DFT results

PBEsol+DMFT at 600 K with a fixed double counting gives TiTa5C6 (C2/m) a smaller of the magnetic-ion shares of the valence and conduction band edge states in DMFT, taken as 0 when no gap exists or a wide band sets it of 0.00 %.
PBEsol+DMFT at 600 K with a fixed double counting gives TaMn₃ (P3m1) a smaller of the magnetic-ion shares of the valence and conduction band edge states in DMFT, taken as 0 when no gap exists or a wide band sets it of 0.00 % and a mean long-time local moment on manganese in dynamical mean-field theory of 1.26 μ_B.
r2SCAN+DMFT at 600 K with a fixed double counting predicts that alpha-titanium carbosilicide (double counting: fixed, bands: r2scan, kelvin: 600) has a smaller of the magnetic-ion shares of the valence and conduction band edge states in DMFT, taken as 0 when no gap exists or a wide band sets it of 0.00 %.
r2SCAN+DMFT at 600 K with a fixed double counting predicts that Mn₃Fe₂SiC (Fd3̄m) (double counting: fixed, bands: r2scan, kelvin: 600) has a smaller of the magnetic-ion shares of the valence and conduction band edge states in DMFT, taken as 0 when no gap exists or a wide band sets it of 0.00 %.
r2SCAN+DMFT at 600 K gives double perovskite strontium copper tellurate a smaller of the magnetic-ion shares of the valence and conduction band edge states in DMFT, taken as 0 when no gap exists or a wide band sets it of 69 %.
r2SCAN+DMFT at 600 K with a fixed double counting gives Ba2YCu4O8 (Cmmm) a smaller of the magnetic-ion shares of the valence and conduction band edge states in DMFT, taken as 0 when no gap exists or a wide band sets it of 0.00 %.
PBEsol+DMFT at 600 K with a fixed double counting gives Co₂GeAs (P6̄m2) (double counting: fixed, bands: pbesol, kelvin: 600) a smaller of the magnetic-ion shares of the valence and conduction band edge states in DMFT, taken as 0 when no gap exists or a wide band sets it of 0.00 %.
r2SCAN+DMFT at 600 K with a fixed double counting predicts that dicobalt boride (I4/mcm) has a smaller of the magnetic-ion shares of the valence and conduction band edge states in DMFT, taken as 0 when no gap exists or a wide band sets it of 0.00 %.